DFT results

Tl3CeY2S6 [No. 12] was studied in r2SCAN+rVV10, where its energy offset ΔE to the next same-spin valence band equals 0.95 eV and its depth of the opposite-spin valence-band top below the VBM equals 0.92 eV. Within r2SCAN+U, CoU2O6 [No. 150] is found to have an energy offset ΔE to the next same-spin valence band of 0.00 eV and a depth of the opposite-spin valence-band top below the VBM of 0.11 eV. Li2RuO3 [C2/c] was studied in r2SCAN meta-GGA, where its energy offset ΔE to the next same-spin valence band equals 0.38 eV. Within r2SCAN+rVV10, PuP2S6 [No. 84] is found to have an energy offset ΔE to the next same-spin valence band of 0.00 eV.